When the BaMg2O7Si2(001) surface [No. 15] (MgO termination above O, from the bulk band edges) is calculated with r2SCAN, the surface ionization energy is 6.3 eV.